Simulation summary

- CsPu₃F₉ (Amm2): DFT (r2SCAN) electron effective mass 13.00 m_0
- PtP₂Br₈ (C2/m): r²SCAN+rVV10 electron effective mass 0.72 m_0
- C₁₃H₉BCl₃N (P1̄): r²SCAN+rVV10 electron effective mass 2.30 m_0
- CaAgSF (P4/nmm): DFT (r2SCAN) electron effective mass 0.41 m_0
- Ag3UBr2Cl6 (C2/m): r²SCAN+U electron effective mass 16.00 m_0
- AgPtO2 (P2/m): DFT (r2SCAN) electron effective mass 0.63 m_0
- WMo₄S₄Se₆ (Cm): rVV10 (remark: doubtful) electron effective mass 0.69 m_0
- Tl₃CePu₂S₆ (C2/m): r²SCAN+rVV10 electron effective mass 6.20 m_0
- chalcopyrite-type ZGP, -0.5% biaxial strain parallel to (110): DFT (r2SCAN) electron effective mass 0.36 m_0
- Cs₂La₂SSe₃ (P3m1): LDA (VWN) electron effective mass 0.62 m_0
- Cd8Te7Se (F-43m): r²SCAN+rVV10 electron effective mass 0.11 m_0
- SrAg₂TeS (Cmcm): DFT (LDA) electron effective mass 0.10 m_0